DFT results

Formula; Space group; Method; RPA cohesive energy [eV atom⁻¹]
Ti6BAs2; P-62m, no. 189; the RPA on formation and cohesion (on r2SCAN's orbitals); 5.14